DFT-r2SCAN gives Cd2ZnTe3 in P3m1 a min. optical phonon freq. at Γ (imag. as negative) of 27.33 cm-1.